| Compound | Symmetry | System | Method | Remark | Result |
|---|---|---|---|---|---|
| tin(100)/lanthanum scandate (100) | - | - | r2SCAN+rVV10 with HSE06 band edges | - | electron barrier 2.13 eV |
| C2H20GaNO14S2 | P21 | - | r2SCAN+rVV10 | - | field gradient Vzz (N) 1.95 ×10²¹ V/m²; field gradient's asymmetry (N) 0.81; quadrupole coupling size (N) 0.966 MHz; highest NQR line (N) 0.920 MHz; field gradient Vzz (Ga) 1.09 ×10²¹ V/m²; field gradient's asymmetry (Ga) 0.31 |
| Sr2GeS8O28 | P21/c | - | DFT (r2SCAN) | - | hole mass (along a) 4.3 m_e |
| FeCo2Ir6 | P-31m | - | optB86b-vdW | not the ground state | density of states within about 0.4 eV of the Fermi level 1.169 states/eV per atom; spin polarisation near the Fermi level -9.19 %; largest spin moment on one atom 2.528 μB; energy of mixing from FeIr2 and CoIr2 in the P-3m1 structure -7.673 meV/atom |
| Ce2CoGe | P21/m | - | DFT (r2SCAN) | - | site moments (Co) -0.04 μB |
| Ba3Sc2ZrO9 | P-3m1 | - | DFT (r2SCAN) | - | Curie temperature 247 K; mean field temperature 372 K; Curie Weiss temperature 372 K; magnon bandwidth 485 meV |
| W3VSe8 | P-6m2 | ε_biax = +1.6% in the (10-10) plane | HSE06+D3(BJ) | - | net magnetic moment 0.08 μB/atom |
| Ti6C5 | - | (110) thin film, thickness ≈ 9 Å, Zr substituted for the outermost Ti | HISS | - | density of states within about 0.2 eV of the Fermi level 0.344 states/eV per atom |
| Ba2Sr2O3 | Cmm2 | - | vdW-DF-C09 | - | volume 27.8 Å³/atom |
| Egyptian blue (CaCuSi4O10) | - | T = 300 K | DFT (r2SCAN) | - | median speed (heat carriers along the best direction) 2.1 km/s |
| RbNaS | P4/nmm | Ba on Rb's site, in the growth that favours it most | r2SCAN+rVV10 with HSE06 band edges | further charges may be stable | formation energy with Fermi level in mid gap -0.39 eV |
| V4SiC2As | P-6m2 | - | DFT (r2SCAN) | - | permittivity at 633 nm (ε1) -0.43; permittivity at 633 nm (ε2) 21 |
| Zr2Ir3In2 | R-3m | - | DFT (r2SCAN) | - | shear modulus 55.2 GPa; Young's modulus 149 GPa; Poisson ratio 0.35; density 12.3 g/cm³; hydrostatic bulk modulus 162 GPa; universal anisotropy index 0.55 |
| ZrCoNiIn | F-43m | - | r2SCAN+SOC | - | spin magnetisation 0.37 T |
| LiAg2PS4 | I-42m | - | DFT (r2SCAN) | - | electron density of states mass 0.38 m_e; effective density of conduction states at 300 K 5.9e+18 per cm³; distance to the next conduction band 0.97 eV; hole mass 1.4 m_e; hole density of states mass 3.0 m_e; effective density of valence states at 300 K 1.3e+20 per cm³ |
| MgZrPd6 | P4/mmm | - | DFT (r2SCAN) | - | mean interband ε2 from 800 to 2500 nm 22 |
| HfZrCS | P-6m2 | Ge replacing C, 1-in-8 replacement | r2SCAN+SOC | - | density of states within about 0.4 eV of the Fermi level 0.229 states/eV per atom |
| In2Ti6Si2O(PO4)12 | R-3 | - | DFT (r2SCAN) | - | formation energy -2.68 eV/atom |
| Ba3Sr3Sb2N2 | P63/mmc | Li replacing Sr | hybrid DFT (HSE06) | further charges may be stable | transition level above valence band (+2/-1) 0.11 eV; transition level below conduction band (+2/-1) 1.23 eV |
| Pu2Pt2Ga | P4/mbm | - | DFT-PBEsol | not the ground state | formation energy -0.80 eV/atom |
| Zr6PtIn | Pm-3 | - | HSE12 | - | lowest optical phonon at the zone centre (negative if imaginary) 86.15 cm⁻¹ |
| Pd2Au | I4/mmm | - | DFT (r2SCAN) | - | reflectance (450 nm) 57 %; reflectance (550 nm) 64 %; reflectance (633 nm) 67 %; reflectance (650 nm) 67 % |
| AuAlTe | C2/m | T = 300 K | r2SCAN+rVV10 | - | cubic forces at classical thermal displacements percent of harmonic 20; four phonon percent of heat carrying phonons scattering 10; tunnelling percent of conductivity 1 |
| MgHgSe2 | Pmn21 | - | G₀W₀@HSE06 | - | least direct gap by G0W0 from HSE06 1.79 eV; excess of the least direct gap over the band gap by G0W0 from HSE06 0.03 eV |
| Ba4GeP | P4/mmm | - | hybrid DFT (HSE06) | - | formation energy -0.74 eV/atom |
| SrPuO5 | C2/c | - | hybrid DFT (HSE06) | - | calculated least direct gap 2.32 eV |
| Ag2GeSeS2 | Cmc21 | electrons | r2SCAN+SOC | The undoped crystal's own electrons and holes change the coefficient by 10 μV/K or more up to 10¹⁸ per cm³ at 900 K, and the second set's often at heavier doping and lower temperature too. Those values hang on the gap, and on giving electrons and holes the same relaxation time. r2SCAN usually makes a gap too narrow. HSE06 gives these bands a gap of 1.45 eV | highest power factor over relaxation time (300 K) 1.5 ×10¹⁰ W/(m K² s); highest power factor over relaxation time (600 K) 4.1 ×10¹⁰ W/(m K² s); highest power factor over relaxation time (900 K) 7.0 ×10¹⁰ W/(m K² s) |
| NiZnAs | F-43m | - | DFT-PBEsol | - | formation energy -0.25 eV/atom |
| Cd2Be2S3Se | R3m | -1.5% uniaxial strain parallel to [1-100] | SOGGA11 | - | volume 20.7 Å³/atom |
| Li2UZr2S6 | C2/m | - | DFT (r2SCAN) | - | states at Fermi level with spin-orbit coupling 0.35 per eV per atom |
| V4SiSe8 | F-43m | - | DFT-PBEsol | - | density of states within about 0.4 eV of the Fermi level 0.499 states/eV per atom; spin polarisation near the Fermi level -7.11 %; largest spin moment on one atom 0.933 μB |
| C12H44Cl12In2N6O4 | P-1 | - | r2SCAN+rVV10 shifted to the HSE06 gap | - | refractive index at 589 nm (at 40° from c) 1.66; refractive index at 589 nm (at 35° from a) 1.66; refractive index at 589 nm (at 26° from b) 1.67 |